Calculated properties

crystal & space group & system & theory & remark & net magnetization [μB/atom] & experimental value \\
\hline
Ca₂RuSbO₆ & P2₁/c, no. 14 & - & r2SCAN & - & 0.00 & - \\
cesium gadolinium silver selenide (CsGd₂Ag₃Se₅) & Cmcm, no. 63 & - & r2SCAN+rVV10 & - & 0.00 & - \\
B8 MgTe & - & - & r2SCAN+rVV10 & - & 0.00 & - \\
calcium cobalt silicide (Ca₂Co₁₂Si₇) & P6̄, no. 174 & - & r2SCAN & - & 0.00 & - \\
scandium iron silicide (Sc₂FeSi₂) & P4/mbm, no. 127 & - & r2SCAN & - & 0.00 & - \\
Bi₂₄TcAs₇S₄₈ & P1, no. 1 & - & r2SCAN+rVV10 & the magnetic order is undecided & 0.03 & - \\
Fe-Ni-Cu compound FeNiCu₂ & P4mm, no. 99 & - & PBEsol & - & 0.75 & - \\
IrCoIn2 & P4/mmm & - & r2SCAN & - & 0.22 & - \\
Na3PdCr2Se6 & C2/m & - & r2SCAN & - & 0.42 & - \\
La-Cu compound La₂Cu₃ & Cmcm, no. 63 & - & r2SCAN & - & 0.05 & - \\
1T-MnSe₂ & P3̄m1, no. 164 & under biaxial strain of +1.5% in the (0001) plane & r2SCAN+rVV10 & - & 1.02 & MnSe2 (P-3m1): saturation moment per atom 1.3 μB (monolayer, film, approximate, MBE-grown on GaSe-seeded GaAs) \\
barium copper oxide (BaCu₃O₄) & Cmmm, no. 65 & - & r2SCAN & - & 0.00 & - \\
zirconium chloride (ZrCl₂) & P6₃/mmc, no. 194 & - & r2SCAN+rVV10 & - & 0.00 & - \\
LaBiMgTiO6 & R3 & - & r2SCAN & - & 0.00 & - \\
lanthanum gold germanide (La₅AuGe₃) & P6̄2m, no. 189 & - & r2SCAN & - & 0.19 & - \\
dysprosium zirconium nitride (DyZr₃N₂) & C2/m, no. 12 & - & r2SCAN & 4f moments left out & 0.00 & - \\